According to r2SCAN, from the optical spectrum, Ruddlesden–Popper Sr₄V₃O₁₀ has a plasma energy of the free electrons of 2.49 eV.
According to r2SCAN, from the optical spectrum, Ca₃NdCu₂Al₂O₁₀ in P2₁, monoclinic (wavelength: 555, thickness: 200) has a plasma energy of the free electrons of 1.95 eV.
According to r2SCAN, from the optical spectrum, Ti2Nb3W5Si8N22 in P3m1 has a plasma energy of the free electrons of 3.22 eV.
At the r2SCAN, from the optical spectrum level, Na2PdSn in F-43m shows a plasma energy of the free electrons of 5.91 eV.